Q: What does r²SCAN give for CaNb2O6 [C2/m]?
A: The elastic constant C11 is 161 GPa, the elastic constant C12 is 81.9 GPa, the elastic constant C13 is 73.1 GPa, the elastic constant C22 is 253 GPa, the elastic constant C23 is 52.9 GPa and the elastic constant C33 is 130 GPa.

Q: What does r2SCAN+U give for HfVSi2O7 [C2]?
A: The mean on-site interatomic force constant (IFC) for Hf is 393 N/m, the mean on-site interatomic force constant (IFC) for V is 182 N/m, the mean on-site interatomic force constant (IFC) for Si is 732 N/m and the mean on-site interatomic force constant (IFC) for O is 325 N/m.

Q: What does r²SCAN give for Cs2MgBe2S4 [C2/m]?
A: The ΔE(VB1–VB2) is 0.04 eV.

Q: What does r2SCAN shifted to the HSE06 gap give for La2SiO5 [C2/c]?
A: The threshold energy for direct absorption of 1 per micrometer is 6.47 eV, the calculated offset of the absorption onset above the band gap is 0.19 eV, the threshold energy for direct absorption of 10 per micrometer is 6.86 eV, the α at 589 nm (direct transitions only) is 0.00 per μm and the ideal solar conversion efficiency of a 0.5 micron thick PV cell without phonon-assisted absorption is 0.0 %.

Q: What does r²SCAN give for YTi2Fe9 [R-3m]?
A: The modulus of rigidity is 85.0 GPa, the elastic modulus is 212 GPa, the Poisson's ratio is 0.25, the mass density is 6.83 g/cm3, the K is 141 GPa and the elastic anisotropy index Aᵁ is 0.11.

Q: What does r²SCAN give for YHfAu6 [Pmm2]?
A: The reflectivity (450 nm) is 44 %, the reflectivity (550 nm) is 53 %, the reflectivity (633 nm) is 53 % and the reflectivity (650 nm) is 54 %.

Q: What does r²SCAN give for Sr2MgAg3In4 [P-4m2]?
A: The Sr 4d PDOS at E_F (states/eV/Sr atom) is 0.56, the Ag 4d PDOS at E_F (states/eV/Ag atom) is 0.063, the In 5s PDOS at E_F (states/eV/In atom) is 0.051 and the In 5p PDOS at E_F (states/eV/In atom) is 0.78.

Q: What does ωB97X give for Cs2CoS2F [P-3m1]?
A: The calculated energy gap is 6.7 eV.

Task: estimate the r2SCAN shifted to the HSE06 gap + SOC result for Rb5TlI6 [C2/m].
Answer: threshold energy for direct absorption of 1 per micrometer 4.20 eV, calculated offset of the absorption onset above the band gap 0.02 eV, threshold energy for direct absorption of 10 per micrometer 4.21 eV, α at 589 nm (direct transitions only) 0.00 per μm and ideal solar conversion efficiency of a 0.5 micron thick PV cell without phonon-assisted absorption 0.0 %

Q: What does r2SCAN+rVV10 give for CoPt3Bi8 [P2/m]?
A: The Im ε_inter at ħω = 3 eV is 17 and the Im ε_inter at ħω = 5 eV is 6.4.

Q: What does HSE give for In_Sr in Sr2InTaO6 [C2/m]?
A: The transition level (+/-) above E_v is 3.31 eV, the transition level (+/-) below E_c is 2.42 eV, the transition level (-/3-) above E_v is 5.11 eV and the transition level (-/3-) below E_c is 0.62 eV.

Q: What does r²SCAN give for Ti5P3 [P6_3/mcm]?
A: The ω_max is 427 cm⁻¹, the DOS-weighted average phonon frequency ω_av is 261 cm⁻¹, the Debye temperature from the first moment of the phonon density of states is 500 K, the width of the largest phonon bandgap is 0 cm⁻¹, the ZPE is 48.5 meV per atom and the specific heat capacity at constant volume c_V (T = 298 K) is 0.521 J/g·K.